Simulation summary

Crystal & Symmetry & System & Theory & Remark & Result & measured \\
\hline
orthorhombic HfGeTe$_4$(010) deposited on zinc-blende BN(110) & - & - & r2SCAN+rVV10 & - & work of interfacial separation 0.25 J/m2; shortest interatomic distance across the interface 2.98 angstrom; interface dipole -0.29 eV & - \\
Mg9Si5 & P63/m & - & hybrid DFT (HSE06) & - & theoretical E$_g$ (direct) 0.46 eV & - \\
CuAsN2 & P1 & - & DFT (r2SCAN) & - & mean atomic volume 11.8 Å3/atom & - \\
K$_3$FeAs$_2$ & Ibam & - & r2SCAN+rVV10 & - & max. atomic-sphere spin moment m$_s$ 3.36 μ_B & - \\
Mg$_6$In$_5$Sb & P2/m & - & DFT (r2SCAN) & - & theoretical energy gap 0.00 eV & - \\
Sc$_3$IrO$_6$ & R-3 & electrons in the conduction band & r2SCAN with spin–orbit coupling & - & maximum power factor divided by relaxation time at 300 K 15 ×10¹⁰ W/(m K² s); maximum power factor divided by relaxation time at 600 K 17 ×10¹⁰ W/(m K² s); maximum power factor divided by relaxation time at 900 K 16 ×10¹⁰ W/(m K² s) & - \\
Sc$_3$MnGa$_3$Ge$_2$ & P-62m & - & DFT (r2SCAN) & - & occupation n_4p per Ga atom 2.4; DOS-weighted average of E − E$_F$ over occupied Ga 4p states -3.77 eV; occupation n_4s per Ge atom 1.3; DOS-weighted average of E − E$_F$ over occupied Ge 4s states -9.26 eV; occupation n_4p per Ge atom 3.1; DOS-weighted average of E − E$_F$ over occupied Ge 4p states -3.37 eV & - \\
MgNiPd$_2$ & P4/mmm & - & DFT (r2SCAN) & - & imaginary part of the interband dielectric function at 3 eV 11; imaginary part of the interband dielectric function at 5 eV 5.1 & - \\
Sc$_5$Si$_3$(0001) slab & P6$_3$/mcm & - & DFT (r2SCAN) & - & surface energy γ 1.43 J/m2 & - \\
Cs$_3$CdBr$_5$ & I4/mcm & electrons in the conduction band & HSE06 with spin–orbit coupling & - & S (900 K, doping 1e+18 cm⁻³) -536 μV K⁻¹; S (900 K, doping 1e+19 cm⁻³) -340 μV K⁻¹; S (900 K, doping 1e+20 cm⁻³) -157 μV K⁻¹ & - \\
Nb7Mo4ReO32 & P1 & - & hybrid DFT (HSE06) & - & net spin moment 0.00 μB/atom & - \\
RhIn$_2$ & P4/mmm & neutral missing In atom ($\mathrm{v_{In}}$), In-rich & DFT (r2SCAN) & - & unrelaxed defect formation energy 1.60 eV; change in net magnetic moment 0.0 μ_B & - \\
zinc-blende CdSe & - & - & DFT (r2SCAN) & - & B$_0$ 52 GPa & CdSe (P63mc): bulk modulus = 55 GPa \\
KFeBr3 & Pnma & - & r2SCAN+U+rVV10 & - & B/G 1.84; longitudinal sound velocity 3.27 km/s; transverse acoustic velocity 1.83 km/s; v$_m$ 2.04 km/s; Debye temperature T$_D$ 202 K; κ$_{ph}$,min 0.43 W m⁻¹ K⁻¹ & - \\
LiBaUN$_3$ & P2$_1$/m & - & r2SCAN shifted to the HSE06 gap & - & index of refraction at 589 nm for light polarized 19° from the c-axis 2.43; refractive index for 589 nm light polarised parallel to the b-axis 2.72; index of refraction at 589 nm along a principal axis tilted 37° from a 2.72 & - \\
W3Ti on amorphous HfSiO4 & - & - & DFT (r2SCAN) & a learned potential made the glass; this method failed a lab check: effective work function on HfO₂ & effective workfunction Φ$_{eff}$ 4.144 eV & - \\
Na$_2$LaSbS$_4$(11-1) slab & C2 & - & r2SCAN+rVV10 & may be polar & surface energy γ 0.57 J/m2 & - \\
ScHf$_4$N$_5$ & R-3m & neutral missing N atom ($\mathrm{v_{N}}$) (site 2 of 3), 30-atom cell, from the pure elements & DFT (r2SCAN) & doubtful & formation energy 3.63 eV & - \\
RaRhIrO$_6$ & P312 & - & DFT (r2SCAN) & - & density of states at the Fermi level with spin-orbit coupling 0.20 per eV per atom & - \\
AlRuO$_4$(001) slab & P2$_1$/c & terminated by 2 O over AlRu, from the bulk band edges & DFT (r2SCAN) & - & surface EA 5.85 eV & - \\
fluorite CeO$_2$ & - & Zn interstitial ($\mathrm{Zn_{i}}$) & hybrid DFT (HSE06) & further charges may be stable & free-to-bound emission linewidth at 300 K (hole capture in charge state +1) 0.53 eV & - \\
TiSn$_3$ & Cmce & no spin & DFT (r2SCAN) & - & heat of formation -0.04 eV atom⁻¹ & - \\
TiTaMnRu & F-43m & - & DFT (r2SCAN) & - & theoretical band gap in the presence of spin-orbit coupling 0.00 eV & - \\
Zr$_2$Mn$_3$Bi & P6$_3$/mmc & double counting: fixed, bands: pbesol, kelvin: 600 & PBEsol+DMFT at 600 K with a fixed double counting & - & relative DMFT spectral weight of the magnetic ions at the poorer gap edge (taken as 0 for no gap or a gap set by a wide band) 0.00 % & - \\